Calculated properties

L12 TiCo3 in No. 221 by G0W0@PBEsol => inelastic lifetime τ of 2 eV electrons from PBEsol-based G0W0 5.5 fs, PBEsol+G₀W₀ inelastic mean free path (IMFP) of 2 eV electrons 1.0 nm, PBEsol+G₀W₀ inelastic mean free path (IMFP) of 5 eV electrons 0.9 nm, G0W0/PBEsol hot-hole lifetime at 2 eV 2.1 fs, hole IMFP at 2 eV from PBEsol-based G0W0 0.5 nm, majority-to-minority electron IMFP ratio λ↑/λ↓ at 2 eV from G₀W₀ with a PBEsol starting point 3.2